| crystal | symmetry | case | theory | result |
|---|---|---|---|---|
| HgCs2O2 | I4/mmm, tetragonal | holes in the valence band | HSE06 + spin-orbit coupling | Seebeck coefficient S at T = 600 K and doping concentration 1e+18 cm⁻³ 782 μV K⁻¹; Seebeck coefficient S at T = 600 K and doping concentration 1e+19 cm⁻³ 584 μV K⁻¹; Seebeck coefficient S at T = 600 K and doping concentration 1e+20 cm⁻³ 387 μV K⁻¹; Seebeck coefficient S at T = 600 K and doping concentration 1e+21 cm⁻³ 196 μV K⁻¹ |
| U2I6Br | P1, triclinic | - | DFT-HSE06 | maximum absolute local magnetic moment on U (atomic-sphere integration) 2.50 μB |